r2SCAN meta-GGA predicts that the (001) surface of Mn2FeGe3 (Cmmm) (ending in half a plane of Ge over Mn2FeGe) has a moment within spheres of topmost atoms (Fe) of 2.02 μB.

r2SCAN meta-GGA predicts that LaMg<sub>2</sub>N<sub>2</sub> (No. 164) has an energy of formation of -0.93 eV/atom.

PET-MAD-S 1.6+D3(BJ) (machine-learned potential) predicts that Cd<sub>4</sub>Mg<sub>3</sub>Se<sub>2</sub>Te<sub>5</sub> (No. 160) has a lowest optical phonon at the zone centre (negative if imaginary) of 17.47 cm⁻¹.

r2SCAN+rVV10 gives glassy Si<sub>0.59</sub>P<sub>0.25</sub>Al<sub>0.16</sub>O<sub>2.04</sub> (remark: a learned potential made the glass) a mean Born charge (Al) of 2.75 e, a mean Born charge (O) of -1.56 e, a mean Born charge (P) of 3.42 e and a mean Born charge (Si) of 3.25 e.

r2SCAN meta-GGA gives MnNi<sub>4</sub> (No. 87) a states at the Fermi level of 0.73 per eV per atom.

r2SCAN meta-GGA gives LiBaAgS<sub>2</sub> (No. 67) a mean electron mass of 0.42 m_e.

r2SCAN+rVV10 gives Rb<sub>2</sub>Ce<sub>2</sub>MnSe<sub>6</sub> (No. 12) a hole mass (along b) of 10 m_e and a hole mass (at 12° from a) of 15 m_e.

HSE06 hybrid DFT predicts that CaSb (P-62m) has a computed gap between filled and empty levels of 0.000 eV.

r2SCAN+U predicts that YCu<sub>3</sub>Ti<sub>4</sub>O<sub>12</sub> (No. 204) has a magnetisation of 0.11 T and a spin polarisation at Fermi level of -100 %.

r2SCAN+rVV10 predicts that Ba<sub>3</sub>As<sub>2</sub>S<sub>8</sub> (No. 164) has an energy of formation of -1.32 eV/atom.

r2SCAN+rVV10 gives I41/a CaWO4(001) on Fm-3m KF(100) a work of separation of 0.61 J/m², a shortest distance across of 2.31 Å and an interface dipole of 2.08 eV.

r2SCAN with HSE06 band edges predicts that a Ru-site vacancy (V<sub>Ru</sub>) in RuAsSe (No. 4) (on the 2a site, fractional coordinates 0.22, 0.5, 0.96) (remark: further charges may be stable) has an emission width at 300 K (electron capture at charge 0) of 0.18 eV.